DFT results

TiNi15Si4 [P4/mmm, #123] | DFT-r2SCAN | Ti 3d projected DOS at the Fermi level (states/eV per Ti atom): 0.13 | Ni 3d projected DOS at the Fermi level (states/eV per Ni atom): 0.58 | Si 3p projected DOS at the Fermi level (states/eV per Si atom): 0.10
InSnSbSe [R3m] | r²SCAN+rVV10 | Se 4p projected DOS at the Fermi level (states/eV per Se atom): 0.12
SrMg2RhGa [P4/mmm, #123] | DFT-r2SCAN | Sr 4d projected DOS at the Fermi level (states/eV per Sr atom): 0.88 | Rh 4d projected DOS at the Fermi level (states/eV per Rh atom): 0.43 | Ga 4s projected DOS at the Fermi level (states/eV per Ga atom): 0.013 | Ga 4p projected DOS at the Fermi level (states/eV per Ga atom): 0.49
Ba3Au3In8 [C2/m] | DFT-r2SCAN | Ba 5d projected DOS at the Fermi level (states/eV per Ba atom): 0.53 | Au 5d projected DOS at the Fermi level (states/eV per Au atom): 0.093 | In 5s projected DOS at the Fermi level (states/eV per In atom): 0.076 | In 5p projected DOS at the Fermi level (states/eV per In atom): 0.45
Pd6CuGa2 [P42/mnm] | DFT-r2SCAN | Pd 4d projected DOS at the Fermi level (states/eV per Pd atom): 0.32 | Cu 3d projected DOS at the Fermi level (states/eV per Cu atom): 0.22 | Ga 4s projected DOS at the Fermi level (states/eV per Ga atom): 0.079 | Ga 4p projected DOS at the Fermi level (states/eV per Ga atom): 0.37
BaAg5In7 [Imm2] | DFT-r2SCAN | Ba 5d projected DOS at the Fermi level (states/eV per Ba atom): 0.45 | Ag 4d projected DOS at the Fermi level (states/eV per Ag atom): 0.045 | In 5s projected DOS at the Fermi level (states/eV per In atom): 0.092 | In 5p projected DOS at the Fermi level (states/eV per In atom): 0.31
La2Ir5Ge4 [Fmmm, #69] | DFT-r2SCAN | La 5d projected DOS at the Fermi level (states/eV per La atom): 0.50 | La 4f projected DOS at the Fermi level (states/eV per La atom): 0.093 | Ir 5d projected DOS at the Fermi level (states/eV per Ir atom): 0.35 | Ge 4s projected DOS at the Fermi level (states/eV per Ge atom): 0.040 | Ge 4p projected DOS at the Fermi level (states/eV per Ge atom): 0.29
BaSbSe3 [P2_1/c, #14] | r²SCAN+rVV10 | Ba 5d projected DOS at the Fermi level (states/eV per Ba atom): 0.012 | Sb 5s projected DOS at the Fermi level (states/eV per Sb atom): 0.036 | Sb 5p projected DOS at the Fermi level (states/eV per Sb atom): 0.026 | Se 4p projected DOS at the Fermi level (states/eV per Se atom): 0.062
NiCu5Al2 [P4/mmm] | DFT-r2SCAN | Ni 3d projected DOS at the Fermi level (states/eV per Ni atom): 0.54 | Cu 3d projected DOS at the Fermi level (states/eV per Cu atom): 0.10 | Al 3p projected DOS at the Fermi level (states/eV per Al atom): 0.39
RuPd12Pt3 [P4/mmm, #123] | DFT-r2SCAN | Ru 4d projected DOS at the Fermi level (states/eV per Ru atom): 1.02 | Pd 4d projected DOS at the Fermi level (states/eV per Pd atom): 1.19 | Pt 5d projected DOS at the Fermi level (states/eV per Pt atom): 1.51
LaRuIrB2 [I-4m2] | DFT-r2SCAN | La 5d projected DOS at the Fermi level (states/eV per La atom): 0.33 | La 4f projected DOS at the Fermi level (states/eV per La atom): 0.046 | Ru 4d projected DOS at the Fermi level (states/eV per Ru atom): 0.22 | Ir 5d projected DOS at the Fermi level (states/eV per Ir atom): 0.14 | B 2p projected DOS at the Fermi level (states/eV per B atom): 0.11
V5MoCr6 [Cmmm, #65] | DFT-r2SCAN | V 3d projected DOS at the Fermi level (states/eV per V atom): 0.93 | Mo 4d projected DOS at the Fermi level (states/eV per Mo atom): 0.42 | Cr 3d projected DOS at the Fermi level (states/eV per Cr atom): 0.60
Sr4Nb3MoO12 [Im-3m] | r²SCAN+U | Sr 4d projected DOS at the Fermi level (states/eV per Sr atom): 0.029 | Nb 4d projected DOS at the Fermi level (states/eV per Nb atom): 0.92 | Mo 4d projected DOS at the Fermi level (states/eV per Mo atom): 0.091 | O 2p projected DOS at the Fermi level (states/eV per O atom): 0.056
NiPtZn2 [I4/mmm, #139] | DFT-r2SCAN | Ni 3d projected DOS at the Fermi level (states/eV per Ni atom): 0.45 | Pt 5d projected DOS at the Fermi level (states/eV per Pt atom): 0.17 | Zn 3d projected DOS at the Fermi level (states/eV per Zn atom): 0.009
BaSrAg4 [Immm] | DFT-r2SCAN | Ba 5d projected DOS at the Fermi level (states/eV per Ba atom): 0.55 | Sr 4d projected DOS at the Fermi level (states/eV per Sr atom): 0.35 | Ag 4d projected DOS at the Fermi level (states/eV per Ag atom): 0.022
Sr2ReO3N [Cmcm, #63] | DFT-r2SCAN | Sr 4d projected DOS at the Fermi level (states/eV per Sr atom): 0.048 | Re 5d projected DOS at the Fermi level (states/eV per Re atom): 1.36 | O 2p projected DOS at the Fermi level (states/eV per O atom): 0.15 | N 2p projected DOS at the Fermi level (states/eV per N atom): 0.070
BaAuGe2 [Cmcm, #63] | DFT-r2SCAN | Ba 5d projected DOS at the Fermi level (states/eV per Ba atom): 0.36 | Au 5d projected DOS at the Fermi level (states/eV per Au atom): 0.14 | Ge 4s projected DOS at the Fermi level (states/eV per Ge atom): 0.055 | Ge 4p projected DOS at the Fermi level (states/eV per Ge atom): 0.44
La2CoGaBi [P4/mmm] | r²SCAN+rVV10 | Bi 6p projected DOS at the Fermi level (states/eV per Bi atom): 0.15
Ca2Ag12Al5 [R-3m, #166] | DFT-r2SCAN | Ca 3d projected DOS at the Fermi level (states/eV per Ca atom): 0.37 | Ag 4d projected DOS at the Fermi level (states/eV per Ag atom): 0.037 | Al 3p projected DOS at the Fermi level (states/eV per Al atom): 0.31
Ba8IrPt2 [C2/m, #12] | DFT-r2SCAN | Ba 5d projected DOS at the Fermi level (states/eV per Ba atom): 0.64 | Ir 5d projected DOS at the Fermi level (states/eV per Ir atom): 0.14 | Pt 5d projected DOS at the Fermi level (states/eV per Pt atom): 0.047
Ca3Ru2Ge4 [C2/m, #12] | DFT-r2SCAN | Ca 3d projected DOS at the Fermi level (states/eV per Ca atom): 0.27 | Ru 4d projected DOS at the Fermi level (states/eV per Ru atom): 0.70 | Ge 4s projected DOS at the Fermi level (states/eV per Ge atom): 0.048 | Ge 4p projected DOS at the Fermi level (states/eV per Ge atom): 0.29
TaNb3W2Mo6 [Immm, #71] | DFT-r2SCAN | Ta 5d projected DOS at the Fermi level (states/eV per Ta atom): 0.34 | Nb 4d projected DOS at the Fermi level (states/eV per Nb atom): 0.34 | W 5d projected DOS at the Fermi level (states/eV per W atom): 0.28 | Mo 4d projected DOS at the Fermi level (states/eV per Mo atom): 0.40
Ti2NiIr2AgAl2 [P-4m2, #115] | DFT-r2SCAN | Ti 3d projected DOS at the Fermi level (states/eV per Ti atom): 0.91 | Ni 3d projected DOS at the Fermi level (states/eV per Ni atom): 0.50 | Ir 5d projected DOS at the Fermi level (states/eV per Ir atom): 0.36 | Ag 4d projected DOS at the Fermi level (states/eV per Ag atom): 0.19 | Al 3p projected DOS at the Fermi level (states/eV per Al atom): 0.30
Ca2Pt6Sb [C2/m, #12] | DFT-r2SCAN | Ca 3d projected DOS at the Fermi level (states/eV per Ca atom): 0.17 | Pt 5d projected DOS at the Fermi level (states/eV per Pt atom): 0.44 | Sb 5s projected DOS at the Fermi level (states/eV per Sb atom): 0.13 | Sb 5p projected DOS at the Fermi level (states/eV per Sb atom): 0.37